Compound & Space group & Case & Functional & Remark & Result \\
\hline
β-MgAgSb & - & hole carriers & HSE06 + spin-orbit coupling & - & peak τ-scaled power factor σS²/τ at 300 K 0.79 ×10¹⁰ W/(m K² s); peak τ-scaled power factor σS²/τ at 600 K 3.8 ×10¹⁰ W/(m K² s); peak τ-scaled power factor σS²/τ at 900 K 9.8 ×10¹⁰ W/(m K² s) \\
monoclinic ZnMo2O7 & P2_1 & - & r2SCAN meta-GGA & signs depend on the cell's orientation & e14 coefficient -0.12 C/m2; e16 coefficient -0.08 C/m2; e21 coefficient -0.02 C/m2; e22 coefficient -0.61 C/m2; e23 coefficient -0.22 C/m2; e25 coefficient 0.00 C/m2 \\